Simulation summary

Formula & Space group & System & Method & Remark & Result \\
\hline
HfZrO4 & Pc & Mg on Hf's site next to interstitial H, an ordered alloy & r2SCAN meta-GGA & - & pair binding energy ((Mg_Hf–Hᵢ)[1-] formed from Mg_Hf[2-] + Hᵢ[1+], positive means attraction) 0.79 eV; pair binding energy ((Mg_Hf–Hᵢ)[3-] formed from Mg_Hf[2-] + Hᵢ[1-], positive means attraction) -0.05 eV \\
monoclinic HfO₂ & - & Zr_Hf–Si_Hf & PBE0 & - & pair binding energy ((Si_Hf–Zr_Hf)[1+] formed from Si_Hf[1+] + Zr_Hf[0], positive means attraction) 0.03 eV; pair binding energy ((Si_Hf–Zr_Hf)[0] formed from Si_Hf[0] + Zr_Hf[0], positive means attraction) 0.02 eV; pair binding energy ((Si_Hf–Zr_Hf)[1-] formed from Si_Hf[1-] + Zr_Hf[0], positive means attraction) 0.01 eV \\
InGaZnO₄ & #10 & Hᵢ–W_In, ordered alloy & HSE06 hybrid DFT & W_In–H_i(+4) may not be converged; W_In(+3) may not be converged & pair binding energy ((W_In–Hᵢ)[4+] formed from W_In[3+] + Hᵢ[1+], positive means attraction) -0.66 eV \\
hafnon (HfSiO₄) & - & Hᵢ–V_Hf & HSE06 hybrid DFT & - & pair binding energy (neutral pair from neutral constituents, positive means attraction) 6.38 eV \\